Simulation summary

| crystal | space group | system | functional | result |
|---|---|---|---|---|
| Y4CON2 | I4/mmm | (100) surface, ending in Y4CON2 over Y4CON2 | r²SCAN | displacement of surface nitrogen atoms away from the middle of the slab -0.10 angstrom; displacement of surface oxygen atoms away from the middle of the slab -0.12 angstrom; displacement of surface carbon atoms away from the middle of the slab -0.08 angstrom |
| KMnF4·H2O | C2/c | (10-1) surface, ending in H over HO | r²SCAN+U | displacement of surface hydrogen atoms away from the middle of the slab -0.04 angstrom |
| ErNiSn | Pnma, No. 62 | (001) face, Er termination above NiSn | r²SCAN | displacement of surface erbium atoms away from the middle of the slab -0.33 angstrom |
| Ba2SnTe5 | Pnma, No. 62 | (010) face, half a layer of SnTe termination above Te | r²SCAN+rVV10 | displacement of surface tin atoms away from the middle of the slab 0.12 angstrom; displacement of surface tellurium atoms away from the middle of the slab -0.13 angstrom |
| trigonal Te | P3121 | (10-11) surface, ending in Te over Te and Te | r²SCAN+rVV10 | displacement of surface tellurium atoms away from the middle of the slab -0.33 angstrom |
| KMo3Te3 | P6_3/m, No. 176 | (10-10) face, Te termination above K, Te and Mo | r²SCAN+rVV10 | displacement of surface tellurium atoms away from the middle of the slab 0.01 angstrom |
| CuSb2F12 | P-1, No. 2 | (010) face, half a layer of Cu termination above 6 F | r²SCAN+rVV10 | displacement of surface copper atoms away from the middle of the slab -2.23 angstrom |
| Ge(TeO3)2 | P2_1/c, No. 14 | (010) face, O termination above O, TeO and Ge | r²SCAN | displacement of surface oxygen atoms away from the middle of the slab 0.39 angstrom |
| TmNiGe | Pnma, No. 62 | (100) face, Tm termination above NiGe | r²SCAN | displacement of surface thulium atoms away from the middle of the slab -0.24 angstrom |
| SrMg2Sb2 | P-3m1 | (0001) surface, ending in Mg over Sb | r²SCAN+rVV10 | displacement of surface magnesium atoms away from the middle of the slab -0.23 angstrom |
| Ag3Sn | I4/mmm, No. 139 | (101) face, half a layer of Sn termination above Ag | r²SCAN | displacement of surface tin atoms away from the middle of the slab -0.26 angstrom |
| wolframite-type InVO4 | - | (001) face, O termination above O | r²SCAN | displacement of surface oxygen atoms away from the middle of the slab -0.03 angstrom |
| tetragonal Fe2B | - | (100) face, half a layer of B termination above Fe | r²SCAN | displacement of surface boron atoms away from the middle of the slab -0.25 angstrom |
| bcc Rb | - | (100) face, Rb termination above Rb | r²SCAN | displacement of surface rubidium atoms away from the middle of the slab 0.02 angstrom |
| B1 ThAs | - | (110) face, ThAs termination above ThAs | r²SCAN+rVV10 | displacement of surface thorium atoms away from the middle of the slab -0.21 angstrom; displacement of surface arsenic atoms away from the middle of the slab 0.05 angstrom |
| Hf3O3N2 | Cmcm, No. 63 | (110) face, 2 N termination above O | r²SCAN | displacement of surface nitrogen atoms away from the middle of the slab -0.04 angstrom |
| YPt2Ge2 | P4/nmm, No. 129 | (112) face, PtGe termination above Y2Pt2Ge2 | r²SCAN | displacement of surface germanium atoms away from the middle of the slab 0.00 angstrom; displacement of surface platinum atoms away from the middle of the slab -0.39 angstrom |
| LaIrIn2 | Cmcm, No. 63 | (100) face, LaIrIn2 termination above LaIrIn2 | r²SCAN | displacement of surface lanthanum atoms away from the middle of the slab -0.05 angstrom; displacement of surface iridium atoms away from the middle of the slab -0.21 angstrom; displacement of surface indium atoms away from the middle of the slab 0.09 angstrom |
| TiIrGe | Pnma, No. 62 | (101) face, Ge termination above Ti | r²SCAN | displacement of surface germanium atoms away from the middle of the slab 0.15 angstrom |
| tetragonal BaWO4 | - | (110) face, O termination above O | r²SCAN | displacement of surface oxygen atoms away from the middle of the slab -0.14 angstrom |
| Sr2CeO4 | Pbam, No. 55 | (110) face, Sr termination above O | r²SCAN | displacement of surface strontium atoms away from the middle of the slab -0.22 angstrom |
| Zr2Al4C5 | R-3m, No. 166 | (01-15) face, Al termination above 2 C | r²SCAN | displacement of surface aluminum atoms away from the middle of the slab -0.24 angstrom |
| La2TeS2 | P-3m1, No. 164 | (0001) face, S termination above La | r²SCAN+rVV10 | displacement of surface sulfur atoms away from the middle of the slab 0.10 angstrom |
| La7Pt3 | P6_3mc, No. 186 | (10-10) face, La termination above 2 La | r²SCAN | displacement of surface lanthanum atoms away from the middle of the slab 0.12 angstrom |
| NaSnS2 | R-3m, No. 166 | (10-14) face, NaSnS2 termination above NaSnS2 | r²SCAN | displacement of surface sulfur atoms away from the middle of the slab -0.27 angstrom; displacement of surface sodium atoms away from the middle of the slab -0.05 angstrom; displacement of surface tin atoms away from the middle of the slab 0.18 angstrom |
| LaPdSiN | P4/nmm | (111) surface, ending in Si over LaN | r²SCAN | displacement of surface silicon atoms away from the middle of the slab -0.06 angstrom |
| TmCd3 | Cmcm | (001) surface, ending in TmCd3 over TmCd3 | r²SCAN | displacement of surface thulium atoms away from the middle of the slab -0.06 angstrom; displacement of surface cadmium atoms away from the middle of the slab 0.14 angstrom |
| Sc2SbSe | Pnma, No. 62 | (100) face, SbSe termination above Sc | r²SCAN | displacement of surface antimony atoms away from the middle of the slab -0.01 angstrom; displacement of surface selenium atoms away from the middle of the slab 0.07 angstrom |
| Cu5O4(PO4)2 | P-1, No. 2 | (120) face, half a layer of O termination above O, half a layer of O and CuO2P | r²SCAN | displacement of surface oxygen atoms away from the middle of the slab 0.15 angstrom |
| BaAs3 | C2/m | (100) surface, ending in As over 2 As | r²SCAN+rVV10 | displacement of surface arsenic atoms away from the middle of the slab -0.57 angstrom |
| Sr3Hf2O7 | Ccce, No. 68 | (110) face, O (out of SrO2) termination above SrO (out of SrO2) and HfO | r²SCAN | displacement of surface oxygen atoms away from the middle of the slab -0.17 angstrom |
| YIrSi3 | I4mm | (100) surface, ending in YIrSi3 over YIrSi3 | r²SCAN | displacement of surface yttrium atoms away from the middle of the slab -0.26 angstrom; displacement of surface silicon atoms away from the middle of the slab 0.08 angstrom; displacement of surface iridium atoms away from the middle of the slab -0.07 angstrom |